Simulation summary

When tetragonal CaTiVIr$_{2}$ (I$\bar{4}$m2, No. 119) is calculated with r2SCAN meta-GGA, the per-atom electron population of the occupied Ti(3d) states is 2.9, the band center ε_3d − E$_{F}$ of occupied Ti states is -2.42 eV, the per-atom electron population of the occupied V(3d) states is 3.9, the band center ε_3d − E$_{F}$ of occupied V states is -2.06 eV, the per-atom electron population of the occupied Ir(5d) states is 8.1 and the band center ε_5d − E$_{F}$ of occupied Ir states is -3.37 eV.
We ran r2SCAN meta-GGA on the (100) face of tetragonal MnPd$_{2}$Ag (I4/mmm, No. 139) and found that its workfunction is 4.5 eV.
We ran r2SCAN meta-GGA on trigonal TiPd$_{2}$O$_{6}$ (P$\bar{3}$1m, No. 162) (remark: doubtful) and found that its static relative permittivity is 42.
We ran r2SCAN meta-GGA on tetragonal Mg$_{2}$Ir$_{5}$SnB$_{2}$ (P4/mbm, No. 127) and found that its volume-normalized absorption cross section of a small nanosphere in water (400–700 nm) is 14 μm²/μm³ and its volume-normalized absorption cross section of a small nanosphere in water (700–1350 nm) is 6.9 μm²/μm³.
We ran AM05 on hexagonal CoMoN$_{2}$ (P6$_{3}$mc, No. 186) and found that its mean density of states in a window of roughly ±0.2 eV centred on E$_{F}$ is 0.679 states/eV per atom, its spin polarization near the Fermi level is -41.82 % and its maximum site-projected spin moment is 0.710 μ_B.
We ran r2SCAN meta-GGA on GaAlB2N4 (R3m) (+1% biaxial strain in the (0001) plane) and found that its lowest optical phonon frequency at Γ (imaginary shown as negative) is 136.8 cm⁻¹, its lattice thermal conductivity (κ$_{xx}$ + κ$_{yy}$ + κ$_{zz}$)/3 at 300 K is 11.61 W/mK, its in-plane (⊥ c) lattice thermal conductivity at 300 K is 12.17 W/mK and its isotopically pure lattice thermal conductivity κ$_{pure}$ at 300 K, averaged over x, y and z is 11.83 W/mK.
When HP1-silicon disulfide (uniaxially strained by -1.2% along [001]) is calculated with BEEF-vdW (remark: doubtful), the effective mass of electrons is 0.92 m0.
We ran r2SCAN meta-GGA on orthorhombic Ta$_{2}$CoIr$_{5}$ (Amm2, No. 38) (remark: metallic, and in good metals electrons carry most of the heat) and found that its K/μ is 1.82, its longitudinal wave speed c$_{L}$ is 5.29 km/s, its shear-wave speed c$_{s}$ is 2.98 km/s, its average elastic wave velocity v$_{m}$ is 3.31 km/s, its Debye temperature T$_{D}$ is 405 K and its minimal lattice thermal conductivity (k$_{min}$) is 1.1 W/mK.
We ran r2SCAN meta-GGA on tetragonal CrPt$_{4}$Ni$_{3}$ (I4/mmm, No. 139) (uniaxially strained by -1.2% along [001]) and found that its mean density of states in a window of roughly ±0.2 eV centred on E$_{F}$ is 0.959 states/eV per atom, its spin polarization near the Fermi level is -38.22 % and its maximum site-projected spin moment is 2.866 μ_B.
When Rh2Zn11 (I-43m) is calculated with r2SCAN meta-GGA, the Fermi-surface rms of the electron group velocity is 0.65 ×10⁶ m/s, the ω$_{log}$ is 12 meV, the Allen–Dynes root-mean-square phonon frequency ω$_{2}$ is 15 meV, the product λ⟨ω²⟩ of electron-phonon coupling strength and mean-square phonon energy is 89 meV², the median phonon energy weighted by α²F(ω)/ω is 13 meV and the energy of the highest-frequency phonon mode is 31 meV.
We ran r²SCAN+rVV10 on hexagonal ScMnSi (P$\bar{6}$2m, No. 189) and found that its plasma energy along the a direction is 0.76 eV, its unscreened plasma frequency along b is 0.76 eV, its plasma energy along the c direction is 2.07 eV, its intraband plasma frequency maximised over crystal directions is 2.07 eV and its majority-spin plasma frequency squared minus minority-spin plasma frequency squared is 0 eV².
We ran r²SCAN with HSE06 band edges on a Nd atom occupying a Ca lattice site in hexagonal CaCuSb (P6$_{3}$/mmc, No. 194) (in the growth regime where the defect forms most readily) and found that its formation energy ΔE$_{f}$ with the Fermi level at the center of the bandgap is 0.88 eV.
We ran r2SCAN meta-GGA on the (100) face of orthorhombic Ru$_{6}$ZnSi$_{5}$ (Immm, No. 71) (Ru$_{6}$ZnSi$_{5}$-terminated, with Ru$_{6}$ZnSi$_{5}$ beneath) and found that its half the trace of the surface stress tensor (tensile positive) is 4.2 N/m.
When TiOs3Be8 (P3m1) is calculated with r2SCAN meta-GGA, the worst-axis ρ$_{0λ}$ is 22.2 ×10⁻¹⁶ Ω m².
When orthorhombic Fe$_{5}$Co (Cmmm, No. 65) is calculated with r2SCAN meta-GGA, the ħω_p (intraband, unscreened) is 6.31 eV, the smallest principal Drude plasma energy ħω_p is 6.11 eV, the energy of the lowest-lying plasmon is 7.05 eV, the −Re(ε)/Im(ε) at a wavelength of 633 nm is 0.07, the solar absorptance of an opaque sample is 39 % and the visible light transmittance of a 10 nm film is 24 %.
When spinel Y$_{2}$ZnS$_{4}$ is calculated with r²SCAN+SOC (remark: The undoped crystal's own electrons and holes change the coefficient by 10 μV/K or more up to 10¹⁸ per cm³ at 900 K, and the second set's often at heavier doping and lower temperature too. Those values hang on the gap, and on giving electrons and holes the same relaxation time. r2SCAN usually makes a gap too narrow. HSE06 gives these bands a gap of 1.61 eV), the n$_{i}$ at 600 K is 1.6e+15 cm^-3 and the n$_{i}$ at 900 K is 9.5e+16 cm^-3.